Computed values

AuNiPdSn (P3m1, No. 156) by PBEsol -> cell volume (Z = 1) 66.44 Å³
YScZn₆ (P4/mmm, No. 123) by r2SCAN -> cell volume (Z = 1) 133.5 Å³
Hf₃ZrSb₄O₂ (Amm2, No. 38) by PBEsol -> cell volume 639.9 Å³, number of formula units Z 2
Ti8W3N12 (C2/m) by r2SCAN -> cell volume (Z = 4) 907.1 Å³, volume per atom 9.860 Å³